At the r2SCAN with HSE06 band edges level, As on Si's site in 3C-SiC [F-43m] (in the growth that favours it most) (remark: further charges may be stable) shows a defect formation energy E^f for a mid-gap Fermi level of 1.17 eV. According to MACE-MPA-0 (machine-learned potential), tetragonal IrPtBaSi2 [I-4m2, tetragonal] (remark: doubtful: it relaxed to a cell whose proportions differ from the given one's by over 8%) has a ΔHf of -0.77 eV atom⁻¹. According to r2SCAN+rVV10 with HSE06 band edges, Fd-3m MgAl2O4(110) on Pbam Bi2Al4O9(010), fit 2 has a valence band offset (MgAl2O4 relative to Bi2Al4O9) of -0.888 eV and a conduction band offset (MgAl2O4 relative to Bi2Al4O9) of 2.52 eV. At the r2SCAN level, PdCu12Au3 [P4/mmm] shows a Pd-4d N(EF) per eV per Pd atom of 0.14, a Cu-3d N(EF) per eV per Cu atom of 0.077 and an Au-5d N(EF) per eV per Au atom of 0.059. According to r2SCAN+U+rVV10, monoclinic VSn2F6 [C2/m, monoclinic] has a TMF of 28 K, a Curie-Weiss temperature θCW of 25 K, a bandwidth of spin-wave excitations of 9.3 meV and a speed of the fastest magnons of 0.49 km/s. According to PET-OMat-S (machine-learned potential), thortveitite-type cobalt pyroarsenate (remark: doubtful: the cell is unstable against strain in DFT) has a bulk modulus of 111 GPa. At the r2SCAN level, Y2H2S [P-3m1] shows a L* (CIELAB colour) of 69, a redness (a*) of 3, a b* of -2 and a chroma (C*ab) of 3. According to r2SCAN, cubic AgNb26 [Im-3m, cubic] (spin-unpolarized) has a density of 8.63 g/cc, a cohesive energy (E_coh) of 6.27 eV atom⁻¹ and a DOS at the Fermi level of 1.243 per eV per atom. According to r2SCAN+rVV10, TaSb [P4/nmm] has an average Bader volume of Ta of 16.9 Å3 and an average Bader volume of Sb of 24.2 Å3. According to PBEsol, orthorhombic SnMgPbSe3 [Imm2, orthorhombic] has a ΔHf of -0.71 eV atom⁻¹. According to r2SCAN+rVV10, a-Ge0.37Ti0.28Al0.24Si0.11O1.88 (remark: a learned potential made the glass) has a density of 3.640 g/cc, a Young's modulus of 87.046 GPa, an avg. CN of cations of 4.610, a mean bond length of 1.809 Å and a ΔEf of -2.608 eV atom⁻¹. According to r2SCAN+rVV10, the 119Sn Mössbauer spectrum of Y6SnTe3Se2 [C2/m] has a tin isomer shift referenced to SnO2 or CaSnO3 of 1.85 mm/s and an electric quadrupole splitting at the tin nucleus of -0.06 mm/s.